Compound  Space group  Functional  Remark  Result
GdFeSb3  Pbcm  r²SCAN  -  net magnetic moment 0.00 μB per formula unit
Gd2Pt3Ga10  P4/mbm  PBE+U  -  net moment 0.00 μB/formula unit
LiPbF3  R3c  r²SCAN  -  total spin moment 0.00 μB/formula unit
W2ReB2C2  P63mc  r²SCAN  -  net magnetic moment per f.u. 0.00 Bohr magnetons
MnBi  P63/mmc  r²SCAN  -  magnetic moment 4.0 μB per formula unit
Be2B2O5  Pbcn  r²SCAN  -  net magnetic moment per f.u. 0.00 Bohr magnetons
Ba4Sc3O10  I4/mmm  r²SCAN  the magnetic order is undecided  magnetic moment 3.00 μB/formula unit
AgCuCoF6  Pc  r²SCAN+U  -  total magnetic moment per formula unit 0.00 μB
Ba3Pt2ScO9  P-3m1  r²SCAN  -  total spin moment per formula unit 1.00 μB
cubic perovskite LaAlO3  -  r²SCAN  -  total spin moment 0.00 μB per formula unit
Li4Cu4O5  I4mm  r²SCAN  the magnetic order is undecided  total magnetization 2.00 μB per formula unit
LiLa2Rh2  P4/mbm  r²SCAN+rVV10  the magnetic order is undecided  magnetic moment per formula unit 0.43 μB
MgNiH3  Pm-3m  r²SCAN  -  magnetic moment 0.00 μB per formula unit
AuCrS2  P-3m1  RPBE  another spin order may be lower  net moment per formula unit 3.00 μB
Ca2Mg4Cd5  Ibam  r²SCAN  -  total magnetic moment 0.00 μB/formula unit
RbSrCaCl5  P21/c  r²SCAN+rVV10  -  magnetic moment 0.00 μB/formula unit